Formula, Space group, Method, Result
Co2B, I4/mcm, DFT (LDA), unit-cell volume 98.01 Å³; number of formula units Z 4
Mg3ZnZr4Bi4, I4mm, DFT-HSE06, unit-cell volume (24 atoms) 573.9 Å³